At the PBEsol+DMFT level, Ni3Co5 in Cmmm, No. 65 shows an electronic heat capacity coefficient of 163.44 mJ/(mol K²). According to PBEsol+DMFT, MoTiZr2S8 in P-3m1, No. 164 has an electronic heat capacity coefficient of 7.94 mJ/(mol K²). At the DFT-r2SCAN level, FeZr2Si2 in Immm, No. 71 shows a ΔE_hull of 29 meV atom⁻¹, an E_coh per atom of 5.86 eV atom⁻¹, a DOS at the Fermi level of 0.52 per eV per atom, a bare electronic specific heat coefficient γ of 6.10 mJ/(mol K²) and a density ρ of 6.00 g/cm3. At the PBEsol+DMFT level, TiSi in Cmcm shows an electronic heat capacity coefficient of 1.826 mJ/(mol K²).